Computed values

polar orthorhombic hafnia in #29
functional: r²SCAN
⟨ε_static⟩: 21.1
average polar optical phonon energy ħω_po: 76 meV
average phonon energy ⟨ħω⟩: 46 meV
expt.: HfO2 (orthorhombic ferroelectric, Pca21): static permittivity 30 (approximate value, polycrystalline film)